Calculated properties

## Sn2YMg (space group P4/mmm, no. 123)
r2SCAN results
lowest optical phonon at the zone centre (negative if imaginary): 82.84 cm⁻¹